With DFT (r2SCAN), we obtain for PuOs₄P₁₂ (plutonium osmium phosphide) (space group Im3̄) a volume of 15.5 Å³/atom. Calculations on In4GaAs5 (space group R3m) with DFT (PBEsol) yield a volume of 27.1 Å³/atom.